Simulation summary

Au₂InGaSe₄ in I4̄, #82; r2SCAN+rVV10; DOS at EF: 0.007 per eV per atom
LaTiTeO₆ in P312, #149; r2SCAN; DOS at EF: 0.18 per eV per atom